DFT results

Compound	Symmetry	Functional	Electron effective mass m_e* along the b direction [mₑ]	Electron effective mass at 2° from [101] [mₑ]	Electron effective mass along [10−1] [mₑ]
lead magnesium manganese chloride (PbMgMn2Cl8)	P2/m, monoclinic	r²SCAN+U+rVV10	3.4	8.0	13